## hexagonal YAu2In (P63/mmc)
r²SCAN results
electrons per atom (filled shells, Y 4d): 2.1
band centre from the Fermi level (filled shells, Y 4d): -2.89 eV
electrons per atom (filled shells, Au 5d): 9.6
band centre from the Fermi level (filled shells, Au 5d): -5.08 eV
electrons per atom (filled shells, In 5s): 1.3
band centre from the Fermi level (filled shells, In 5s): -6.15 eV

## SiGe(110) on a SrZnF4(001) substrate
r2SCAN+rVV10 results
work of separation: 1.01 J/m²
shortest distance across: 1.69 Å
interface dipole: 0.99 eV

## In2AlP3 (I-4m2), electrons
r2SCAN+SOC results
Seebeck coefficient at 900 K (doping 1e+18 per cm³): -601 μV/K
Seebeck coefficient at 900 K (doping 1e+19 per cm³): -409 μV/K
Seebeck coefficient at 900 K (doping 1e+20 per cm³): -243 μV/K
Seebeck coefficient at 900 K (doping 1e+21 per cm³): -124 μV/K

## monoclinic Ca2BiScO6 (P21/c)
HSE06 results
calculated least direct gap: 3.88 eV
calculated band gap with spin-orbit coupling: 3.76 eV